DFT results

| formula | symmetry | system | theory | remark | E_ads(S) from HSE06 [eV] | difference in adsorption energies (O minus S) at the HSE06 level [eV] |
|---|---|---|---|---|---|---|
| Pb7SnTe8 | Fm-3m | (100) surface | the study of adsorption in HSE06 (starting from r2SCAN+rVV10's structures) | on one of two sides that nearly tie | 1.09 | 1.10 |